DFT results

[r2SCAN+rVV10] CuFeSeS in I212121: net magnetic moment per f.u. = 0.00 μ_B
[DFT (r2SCAN)] BaPtGe in P213: net magnetic moment per f.u. = 0.00 μ_B
[r2SCAN+U] Ca8Mo15O29(TeO3) in P1: net magnetic moment per f.u. = 0.00 μ_B
[DFT (PBE)] NiIn2O4 in Fd-3m (remark: another spin order may be lower): net magnetic moment per f.u. = 2.00 μ_B
[DFT (r2SCAN)] Hf2TaAgCd in I4mm: net magnetic moment per f.u. = 0.00 μ_B
[rev-vdW-DF2] CeRu2Si2 in I4/mmm: net magnetic moment per f.u. = 0.00 μ_B
[mBJ] NaFeSe2 in C2221: net magnetic moment per f.u. = 0.00 μ_B
[BEEF-vdW] Co7Sn in Fm-3m (remark: another spin order may be lower): net magnetic moment per f.u. = 10.35 μ_B
[DFT (r2SCAN)] SmBiMn2Si2O10 in C2 (remark: 4f moments left out): net magnetic moment per f.u. = 0.00 μ_B
[DFT (PBEsol)] Ti2Pt6B in Fm-3m (remark: another spin order may be lower): net magnetic moment per f.u. = 2.55 μ_B
[DFT (r2SCAN)] Rh2NiSi in Fm-3m: net magnetic moment per f.u. = 0.00 μ_B
[r2SCAN+U] AgCu3Mn4O12 in Im-3: net magnetic moment per f.u. = 8.04 μ_B
[r2SCAN+U] SrMnO2 in P3m1: net magnetic moment per f.u. = 0.00 μ_B
[hybrid DFT (HSE06)] MnAu3 in I4/mmm (remark: not the ground state): net magnetic moment per f.u. = 4.66 μ_B
[BLYP] Ti4S3O3 in C2 (remark: another spin order may be lower): net magnetic moment per f.u. = 0.68 μ_B
[HSEsol] rhombohedral lanthanum orthoferrite in R-3c (remark: other calculations of this phase find no net moment): net magnetic moment per f.u. = 5.0 μ_B
[LAK] CaCoS2O8 in C2/m (remark: other calculations of this phase find no net moment): net magnetic moment per f.u. = 3.0 μ_B
[DFT (r2SCAN)] NaNbO2 in P63/mmc: net magnetic moment per f.u. = 0.00 μ_B
[hybrid DFT (HSE06)] TlCu2GaSe4 in I-42m: net magnetic moment per f.u. = 0.00 μ_B
[r2SCAN+rVV10] BaBiS2F in P4/nmm: net magnetic moment per f.u. = 0.00 μ_B
[DFT (r2SCAN)] CoPtPdCu in F-43m (remark: another spin order may be lower): net magnetic moment per f.u. = 2.72 μ_B
[TASK] Cu2NiSiS3Te in Cm (remark: another spin order may be lower): net magnetic moment per f.u. = 2.00 μ_B
[DFT (r2SCAN)] PbPoO3 in P41: net magnetic moment per f.u. = 0.00 μ_B
[DFT (r2SCAN)] SrCa2(O2)3 in C2: net magnetic moment per f.u. = 0.00 μ_B
[DFT (r2SCAN)] ZnAl2S4 in R3m: net magnetic moment per f.u. = 0.00 μ_B
[PBE+U] Gd9W4Sb in P63/mmc (remark: another spin order may be lower): net magnetic moment per f.u. = 70.3 μ_B
[r2SCAN+U] Rb2Sr2NpO6 in C2/m: net magnetic moment per f.u. = 1.00 μ_B
[DFT (r2SCAN)] TaCoCuGa in F-43m: net magnetic moment per f.u. = 0.00 μ_B
[DFT (r2SCAN)] Sr2CuFeN2 in P42/mnm: net magnetic moment per f.u. = 0.00 μ_B
[PBE+D3] Pd2Si (dipalladium silicide) in P-62m: net magnetic moment per f.u. = 0.00 μ_B
[DFT (r2SCAN)] CsK3Lu4Hf4O16 in C2/m: net magnetic moment per f.u. = 0.00 μ_B
[r2SCAN+rVV10] NaSr2Zr4Zn12 in R3m: net magnetic moment per f.u. = 0.00 μ_B